First-principles data

Calculations on ScAg8Al4 (I4/mmm) with DFT (r2SCAN) yield a spectral width of the hyperbolic regime of 0.00 eV and a mean ε2 over 800–2500 nm (interband only, no Drude term) of 43. With DFT (r2SCAN), we obtain for monoclinic Ag-Al compound Ag4Al7 (Cm) a spectral width of the hyperbolic regime of 0.00 eV and a mean ε2 over 800–2500 nm (interband only, no Drude term) of 69. With DFT (r2SCAN), we obtain for orthorhombic Ta-Ag compound Ta3Ag (Cmmm) a spectral width of the hyperbolic regime of 0.00 eV and a mean ε2 over 800–2500 nm (interband only, no Drude term) of 47. With DFT (r2SCAN), we obtain for tetragonal barium nickel iridium silicide (BaNiIrSi2) (I-4m2) a spectral width of the hyperbolic regime of 0.00 eV and a mean ε2 over 800–2500 nm (interband only, no Drude term) of 28. With DFT (r2SCAN), we obtain for orthorhombic Hf-Cu-Zn compound Hf2CuZn3 (Pmm2) a spectral width of the hyperbolic regime of 0.00 eV and a mean ε2 over 800–2500 nm (interband only, no Drude term) of 21. With DFT (r2SCAN), we obtain for La3Zn3In2 (Cmcm) a spectral width of the hyperbolic regime of 0.00 eV and a mean ε2 over 800–2500 nm (interband only, no Drude term) of 37. With DFT (r2SCAN), we obtain for tetragonal Mg-Pt-Zn compound MgPt4Zn8 (I4/mmm) a spectral width of the hyperbolic regime of 0.00 eV and a mean ε2 over 800–2500 nm (interband only, no Drude term) of 23. With DFT (r2SCAN), we obtain for orthorhombic Pt-Ag-Zn compound Pt4AgZn8 (Pmm2) a spectral width of the hyperbolic regime of 0.00 eV and a mean ε2 over 800–2500 nm (interband only, no Drude term) of 43. With DFT (r2SCAN), we obtain for Zr2Ir3Ga (P63/mmc) a spectral width of the hyperbolic regime of 0.00 eV and a mean ε2 over 800–2500 nm (interband only, no Drude term) of 47. With DFT (r2SCAN), we obtain for hexagonal Ac-Ag-Hg compound AcAgHg (P-6m2) a spectral width of the hyperbolic regime of 0.00 eV and a mean ε2 over 800–2500 nm (interband only, no Drude term) of 43. Calculations on CoSn8 (P-62m) with DFT (r2SCAN) yield a spectral width of the hyperbolic regime of 0.00 eV and a mean ε2 over 800–2500 nm (interband only, no Drude term) of 75. Calculations on trigonal Li-Pt-Cd-Ga compound LiPt2CdGa2 (P-3m1) with DFT (r2SCAN) yield a spectral width of the hyperbolic regime of 0.00 eV and a mean ε2 over 800–2500 nm (interband only, no Drude term) of 32. With DFT (r2SCAN), we obtain for hexagonal Ti2SbN (P63/mmc) a spectral width of the hyperbolic regime of 0.00 eV and a mean ε2 over 800–2500 nm (interband only, no Drude term) of 38. Calculations on MoNiRh (Imm2) with DFT (r2SCAN) yield a spectral width of the hyperbolic regime of 0.00 eV and a mean ε2 over 800–2500 nm (interband only, no Drude term) of 49. With r²SCAN+rVV10, we obtain for rhombohedral Y4Te3Se (R-3m) a spectral width of the hyperbolic regime of 0.14 eV and a mean ε2 over 800–2500 nm (interband only, no Drude term) of 20. Calculations on orthorhombic magnesium iridium silicide (Mg2Ir2Si) (Immm) with DFT (r2SCAN) yield a spectral width of the hyperbolic regime of 0.00 eV and a mean ε2 over 800–2500 nm (interband only, no Drude term) of 18. With DFT (r2SCAN), we obtain for hexagonal platinum indium gallium germanide (PtIn3Ga3Ge2) (P-62m) a spectral width of the hyperbolic regime of 0.00 eV and a mean ε2 over 800–2500 nm (interband only, no Drude term) of 88. Calculations on rhombohedral Ba-Rh-Zn-Ga compound BaRhZnGa (R3m) with DFT (r2SCAN) yield a spectral width of the hyperbolic regime of 0.00 eV and a mean ε2 over 800–2500 nm (interband only, no Drude term) of 29. With DFT (r2SCAN), we obtain for rhombohedral Ba-Ca-Au-In compound BaCaAu4In2 (R-3m) a spectral width of the hyperbolic regime of 0.00 eV and a mean ε2 over 800–2500 nm (interband only, no Drude term) of 27. Calculations on tetragonal La-Zn-Sn compound La2Zn7Sn (P-4m2) with DFT (r2SCAN) yield a spectral width of the hyperbolic regime of 0.00 eV and a mean ε2 over 800–2500 nm (interband only, no Drude term) of 32. With DFT (r2SCAN), we obtain for orthorhombic Mg-Cu-In compound MgCu2In2 (Pmmn) a spectral width of the hyperbolic regime of 0.00 eV and a mean ε2 over 800–2500 nm (interband only, no Drude term) of 22. Calculations on rhombohedral Y4TeS2 (R-3m) with r²SCAN+rVV10 yield a spectral width of the hyperbolic regime of 0.00 eV and a mean ε2 over 800–2500 nm (interband only, no Drude term) of 34. Calculations on MgGa6Sn (Amm2) with DFT (r2SCAN) yield a spectral width of the hyperbolic regime of 0.00 eV and a mean ε2 over 800–2500 nm (interband only, no Drude term) of 106. Calculations on tetragonal Rh-Cd-Ga compound Rh2CdGa (P4/mmm) with DFT (r2SCAN) yield a spectral width of the hyperbolic regime of 0.00 eV and a mean ε2 over 800–2500 nm (interband only, no Drude term) of 19.